Compound & Space group & Theory & Result \\
\hline
LaNi & Cmcm & MACE-MPA-0 (a learned potential that was trained on PBE), at its own relaxed structure and not DFT's & cell volume 185.0 Å³; number of atoms in the cell 8 \\
B-type Sc2O3 & C2/m & DFT-PBEsol & cell volume V (Z = 6) 327.1 Å³; volume per atom 10.90 Å³ \\